Calculated properties

SevenNet-0+D3(BJ) (machine-learned potential) run on Pb2HfSnO6 (space group C2/m) finished: unit cell volume = 276.1 Å³, number of atoms in the cell = 20